DFT results

orthorhombic Hg3CdS4 (space group Amm2, No. 38) by r2SCAN => cell volume 415.8 Å³, number of formula units Z 2, volume per atom 25.98 Å³
FeB-type zirconium monosilicide by r2SCAN => volume of the unit cell 141.3 Å³, number of atoms in the cell 8